Compound	Symmetry	Theory	Remark	Result
SrSn2	#62	HSE03	-	volume of the unit cell (24 atoms) 799.9 Å³
La2NiCuO6	R-3	DFT (PBEsol)	-	volume of the unit cell (hexagonal axes, Z = 3) 333.2 Å³; volume per atom 11.11 Å³
K5(CN2)2Br	#139	r2SCAN+rVV10	-	volume of the unit cell 470.4 Å³; number of atoms in the cell 24
Cu2Ti	#63	PET-OMat-S (machine-learned potential)	-	volume of the unit cell 161.1 Å³; number of atoms in the cell 12
Cs2HgSn3Se8	P212121	HSE06+D3	-	volume of the unit cell (Z = 4) 1781 Å³
CsNaMg2As2	#99	DFT (PBEsol)	-	volume of the unit cell (6 atoms) 169.8 Å³; volume per atom 28.31 Å³
Sb4S3Te3	#8	PBE+D3(BJ)	-	volume of the unit cell 550.8 Å³; number of formula units Z 2
CsCl-type caesium iodide	-	PET-OMAD-S (machine-learned potential)	-	volume of the unit cell 91.25 Å³; number of atoms in the cell 2
SrBaNb2O6	#225	DFT (PBE)	-	volume of the unit cell 547.8 Å³; number of formula units Z 4; volume per atom 13.69 Å³
Ba2SnTiO6	#225	rSCAN	-	volume of the unit cell 535.0 Å³; number of atoms in the cell 40
AlSbAs2	#62	r2SCAN+rVV10	-	volume of the unit cell (16 atoms) 399.5 Å³
CaIrAl	#62	DFT (r2SCAN)	-	volume of the unit cell (12 atoms) 230.9 Å³; volume per atom 19.24 Å³
BaCaZr2O6	Imm2	DFT (r2SCAN)	-	volume of the unit cell 279.6 Å³; number of formula units Z 2
CsTlI2	#160	r2SCAN+SOC	-	volume of the unit cell (hexagonal axes) 605.3 Å³; number of formula units Z 3; volume per atom 50.44 Å³
Nb2WTaMo	#38	PET-OMat-S (machine-learned potential)	-	volume of the unit cell (Z = 4) 345.0 Å³
FeB2O4	C2/c	DFT (r2SCAN)	not the ground state	volume of the unit cell 221.6 Å³; number of formula units Z 4; volume per atom 7.916 Å³
ZrRu2P2	I4/mmm	DFT (r2SCAN)	-	volume of the unit cell (10 atoms) 146.1 Å³; volume per atom 14.61 Å³
Mo3S4Te2	#156	vdW-DF3-opt2	-	volume of the unit cell (Z = 1) 186.1 Å³
PdSe2 (palladium diselenide)	#205	BEEF-vdW	-	volume of the unit cell 254.9 Å³; number of atoms in the cell 12; volume per atom 21.24 Å³
KScZr2O6	P4/mmm	DFT (r2SCAN)	-	volume of the unit cell (10 atoms) 134.9 Å³
Sr2NiZn	R3m	r2SCAN+rVV10	-	volume of the unit cell (hexagonal axes, 12 atoms) 368.8 Å³
Hf2Ru2SiGe3	#38	hybrid DFT (HSE06)	-	volume of the unit cell 254.7 Å³; number of formula units Z 2
ScAlNb2N4	#164	DFT (r2SCAN)	-	volume of the unit cell 81.04 Å³; number of formula units Z 1; volume per atom 10.13 Å³
Rb4SiO4 (rubidium orthosilicate)	#82	DFT (r2SCAN)	-	volume of the unit cell 374.9 Å³; number of formula units Z 2; volume per atom 20.83 Å³